Crystal, System, Functional, Remark, Result
amorphous Hf0.1667Si0.1667O0.6667, "La_Hf, averaged across sites, E_F - E_VBM = 0 eV, reservoirs: dhcp La metal and hcp Hf metal", DFT-r2SCAN, the same calculation in HSE06 failed its lab check; a learned potential made the glass, formation energy in charge state 0 2.47 eV; formation energy in charge state -1 3.23 eV
amorphous Si0.4N0.4O0.2, "Re_Si, site-averaged, E_F at VBM, referenced to hcp Re and elemental Si", DFT-r2SCAN, the same calculation in HSE06 failed its lab check in oxides; a learned potential made the glass, formation energy in charge state +2 4.81 eV; formation energy in charge state +1 4.53 eV; formation energy in charge state 0 5.31 eV; formation energy in charge state -1 7.34 eV
amorphous W0.25O0.75, "F_i, avg. over sites, E_F = 0 at the VBM, F2 molecule reference", DFT-r2SCAN, the same calculation in HSE06 failed its lab check; a learned potential made the glass, formation energy in charge state 0 -0.85 eV; formation energy in charge state -1 -0.58 eV
amorphous Ga0.4O0.6, "F_i, avg. over sites, E_F = 0 at the VBM, F2 molecule reference", DFT-r2SCAN, the same calculation in HSE06 failed its lab check; a learned potential made the glass, formation energy in charge state 0 -0.98 eV; formation energy in charge state -1 -0.68 eV
amorphous Ge0.3333O0.6667, "Y_Ge, site-averaged, E_F at VBM, referenced to hcp Y and elemental Ge", DFT-r2SCAN, the same calculation in HSE06 failed its lab check; a learned potential made the glass, formation energy in charge state 0 -2.30 eV; formation energy in charge state -1 -1.01 eV
amorphous ZrSiO4, "interstitial N, mean over sites, Fermi level at the valence band's top, against N2 molecules", DFT-HSE06, this method failed its lab check; a learned potential made the glass, formation energy in charge state +1 1.17 eV; formation energy in charge state 0 3.62 eV; formation energy in charge state -1 6.54 eV; formation energy in charge state -2 10.50 eV; formation energy in charge state -3 13.61 eV
amorphous La0.2Al0.2O0.6, "P_O, averaged across sites, E_F - E_VBM = 0 eV, reservoirs: black phosphorus and O2 molecules", DFT-r2SCAN, the same calculation in HSE06 failed its lab check; a learned potential made the glass, formation energy in charge state +1 3.64 eV; formation energy in charge state 0 6.27 eV; formation energy in charge state -1 8.10 eV
SrO, "neutral O vacancy, rock-salt, charge 0", DFT-HSE06, this method missed its lab check, "E_f (μ = 1/2 E(O2), free molecule) 6.45 eV"
LiTaO3, "neutral O vacancy, rhombohedral, charge 0", RPA+ on HSE06's orbitals, this method missed its lab check, "E_f (μ = 1/2 E(O2), free molecule) 6.95 eV"
amorphous N0.5714Si0.4286, "Cl_i, avg. over sites, E_F = 0 at the VBM, Cl2 molecule reference", DFT-HSE06, this method failed its lab check in oxides; a learned potential made the glass, formation energy in charge state +1 0.18 eV; formation energy in charge state 0 1.59 eV; formation energy in charge state -1 2.58 eV
amorphous Zn0.2Sn0.2O0.6, "H_O, averaged over sites, E_F = E_VBM, relative to H2 and O2 molecules", DFT-r2SCAN, the same calculation in HSE06 failed its lab check; a learned potential made the glass; only 2 of 6 sites gave a value, formation energy in charge state 0 4.32 eV
amorphous Zr0.3333O0.6667, "Mo_Zr, average over sites, Fermi level at the valence band maximum, elemental references bcc Mo and ω-phase Zr", DFT-r2SCAN, the same calculation in HSE06 failed its lab check; a learned potential made the glass, formation energy in charge state +2 1.65 eV; formation energy in charge state +1 3.43 eV; formation energy in charge state 0 5.75 eV; formation energy in charge state -1 8.72 eV
BaS (barium sulphide), "Schottky defect pair, rock-salt", RPA+ on r2SCAN's orbitals, not checked against measurements, "defect formation energy (components far apart, each fully charged) 5.15 eV"
amorphous La0.4O0.6, "C_i, site-mean value, E_F = 0 eV relative to the VBM, graphite as the carbon reservoir", DFT-r2SCAN, the same calculation in HSE06 failed its lab check; a learned potential made the glass, formation energy in charge state -2 8.86 eV; formation energy in charge state -3 11.61 eV; formation energy in charge state -4 14.56 eV
amorphous Zr0.1818Al0.1818O0.6364, "N_i, avg. over sites, E_F = 0 at the VBM, N2 molecule reference", DFT-HSE06, this method failed its lab check; a learned potential made the glass, formation energy in charge state +1 1.29 eV; formation energy in charge state 0 3.63 eV; formation energy in charge state -1 6.18 eV; formation energy in charge state -2 9.67 eV; formation energy in charge state -3 12.43 eV
amorphous In0.1429Ga0.1429Zn0.1429O0.5714, "Cr_In, site-averaged value, E_F = E_v, elemental references A2-type (bcc) Cr and tetragonal-phase In", DFT-r2SCAN, the same calculation in HSE06 failed its lab check; a learned potential made the glass; only 2 of 6 sites gave a value, formation energy in charge state -1 1.81 eV